{"formula": "Ti2RhAl", "sg": "I4/mmm", "case": "(112) surface, slab: large", "xc": "RPBE", "adsorption energy of H by RPBE [eV]": -0.67, "adsorption energy of OH by RPBE [eV]": -1.61, "adsorption energy of H less that of OH by RPBE [eV]": 0.94}
{"formula": "Ta3Cu2", "sg": "I4/mmm", "case": "(001) surface", "xc": "RPBE", "adsorption energy of H by RPBE [eV]": -0.44}